compound  symmetry  method  remark  bulk modulus divided by modulus of rigidity  longitudinal speed of sound [km/s]  S-wave velocity VS [km/s]  average sound velocity [km/s]  Debye temperature [K]  minimal lattice thermal conductivity (k_min) [W/m·K]
Ti4AgC3  #194  DFT-r2SCAN  metallic, and in good metals electrons carry most of the heat  1.92  7.07  3.92  4.36  564  1.6
Y3HfRu4  #123  DFT-r2SCAN  metallic, and in good metals electrons carry most of the heat  2.25  4.83  2.55  2.85  319  0.78
Na2Yb2B2TeO10  #14  DFT-r2SCAN  -  2.20  5.53  2.94  3.29  431  1.2
ScPt2Sn  #63  DFT-r2SCAN  metallic, and in good metals electrons carry most of the heat  2.98  4.07  1.96  2.20  247  0.63